TASK predicts that Ag3BrI2 (Imm2) has a theoretical energy gap of 2.7 eV.

r²SCAN predicts that Mo2RhAl9 (P312) has a calculated density of 4.992 g/cm³, a mean nearest-neighbor separation of 2.696 Å, a unit-cell edge length a of 4.848 Å, a cell parameter along the c axis of 8.785 Å and a mean distance between the rhodium site and the 12 closest atoms of 2.732 Å.

r2SCAN + spin-orbit coupling predicts that BeRe2O8 (P-3m1) has a spin-splitting energy ΔE (VB) of 0.00 meV, a valence-band spin-splitting coefficient α of 0.00 eV Å, a spin splitting of the conduction band of 0.00 meV and a CB spin-splitting coefficient α of 0.00 eV Å.

rVV10 gives HfZrPtSe6 (P3m1) (remark: without LO-TO splitting) a highest-frequency Γ mode without LO–TO splitting of 246 cm⁻¹.

r2SCAN+rVV10 predicts that Cs3Sr2PbBr9 (P-3m1) has a n(Cs 5p) per atom summed over filled states of 6.0, a centre of gravity of the occupied Cs 5p states with respect to the top of the valence band of -7.20 eV, a n(Pb 6s) per atom summed over filled states of 2.0, a centre of gravity of the occupied Pb 6s states with respect to the top of the valence band of -5.83 eV, a n(Pb 6p) per atom summed over filled states of 1.4 and a n(Br 4p) per atom summed over filled states of 5.7.

r2SCAN + spin-orbit coupling predicts that holes in CaMg5Bi4 (P-3m1) (remark: The undoped crystal's own electrons and holes change the coefficient by 10 μV/K or more up to 10¹⁹ per cm³ at 300 K, up to 10²⁰ at 600 K and up to 10²⁰ at 900 K, and the second set's often at heavier doping and lower temperature too. Those values, of which some even have their sign reversed, hang on the gap, and on giving electrons and holes the same relaxation time. r2SCAN usually makes a gap too narrow. HSE06 gives these bands no gap) has a Seebeck coefficient at 900 K and a carrier concentration of 1e+18 cm⁻³ of -77 uV/K.

LDA predicts that 1T-palladium ditelluride (uniaxial strain ε = -2.25% along [0001]) has a wavenumber of the lowest-lying optical phonon at the Brillouin zone centre (negative if imaginary) of 83.35 cm⁻¹.

PBEsol+DMFT predicts that a neutral In-site vacancy in Ni5InTe (P4/mmm) (supercell size: 28 atoms) has a largest long-lived d-shell local moment in the paramagnetic state of 0.124 μB and a largest instantaneous d-electron local moment of 1.008 μB.

PBEsol predicts that InB3AsSb3 (P3m1) has a wavenumber of the lowest-lying optical phonon at the Brillouin zone centre (negative if imaginary) of 15.26 cm⁻¹.

PBEsol predicts that NaYAs2O7 (C2) (uniaxial strain ε = +2% along [100]) has a strain-induced change in total energy of 1.427 meV/atom and a σ (uniaxial, tension positive) of 1.585 GPa.

r²SCAN gives Mg15In4Sn (P4/mmm) a Mg–In nearest-neighbor distance of 3.15 Å, a NN Mg–Mg separation of 3.15 Å and a Mg–Sn nearest-neighbor distance of 3.15 Å.

PBEsol gives NaAlSTe (I212121) a Debye characteristic temperature from elastic data of 209.1 K.

HSE06 gives thallium bismuth sulfide (R-3m) (structure relaxed with r2SCAN+rVV10) a theoretical energy gap of 0.8 eV. As measured, it has a band gap of 0.4 eV.

r²SCAN predicts that Rb2CsNbO4 (Ama2) has a hole conductivity effective mass (directional harmonic mean) of 2.869 m_0.

HSE06 predicts that YLuO4 (C2/m) (remark: doubtful: it includes the strain energy of another functional's geometry) has an alloy formation enthalpy from the C2/m parent compounds YO2 and LuO2 of 0.486 meV/atom.

r²SCAN gives Zr6TiBi2 (P-62m) a second-order elastic constant C11 of 161 GPa, a second-order elastic constant C12 of 82.2 GPa, a second-order elastic constant C13 of 71.3 GPa, a second-order elastic constant C33 of 119 GPa and a second-order elastic constant C44 of 64.7 GPa.

r2SCAN with HSE06 band edges predicts that antisite In on the Ta sublattice in wolframite indium tantalate (P2/c) (remark: further charges may be stable) has an emission FWHM at 300 K for electron capture in charge state -1 of 0.63 eV.

r²SCAN gives Y3Ru3Zn (Cmcm) a L* value of 79, a CIELAB a* of 1, a CIE b* of 3 and a colour coordinate C* (CIELAB) of 3.

r²SCAN gives Hf3Cu4 (I4/mmm) a ħω_p of 3.90 eV, a root-mean-square Fermi velocity of 4.90 ×10⁵ m/s, an interconnect figure of merit ρλ of 16.8 ×10⁻¹⁶ Ω m², a min. plasma freq. of 2.25 eV, a max. plasma freq. of 4.50 eV and a best-axis ρλ of 12.7 ×10⁻¹⁶ Ω m².

r²SCAN predicts that YCu2Al (R-3m) has an optical absorption per unit volume of a small spherical particle in water between 400 and 700 nm of 28 μm²/μm³ and an optical absorption per unit volume of a small spherical particle in water between 700 and 1350 nm of 5.3 μm²/μm³.

r²SCAN predicts that Y2PdAu3 (Pmm2) has a L* value of 74, a CIELAB a* of 4, a CIE b* of 10 and a colour coordinate C* (CIELAB) of 10.

GW (G0W0 from HSE06) predicts that Sr3Zn2P4 (C2/m) has a theoretical minimum direct band gap of 0.66 eV, a QP renormalization factor Z_VBM of 0.78 and a Z factor at the conduction band edge of 0.79.

r2SCAN shifted to the HSE06 gap gives Na2Sn2Ge2O7 (P-3) a zero-frequency electronic refractive index of 1.96, an ion-clamped dielectric constant of 3.84, an optical constant n at 589 nm of 2.05, a long-wavelength birefringence of 0.143, a birefringence Δn at 589 nm of 0.198 and an Abbe number of 14.

r2SCAN+rVV10 gives C6H6B2O4F2 (P-1) an EFG Vzz (B) of 3.00 ×10²¹ V/m², an EFG asymmetry (B) of 0.31, a B quadrupolar coupling constant CQ (absolute value) of 2.94 MHz, a highest B NQR frequency of 1.49 MHz, an EFG Vzz (F) of 27.1 ×10²¹ V/m² and an EFG asymmetry (F) of 0.16.